Computed values

orthorhombic CuCsO [No. 63] was studied in hybrid DFT (HSE06), where its total magnetic moment equals 0.00 μB/formula unit. Within DFT (r2SCAN), Cs2MgPdBr6 [Fm-3m] is found to have a total magnetic moment of 0.00 μB/formula unit.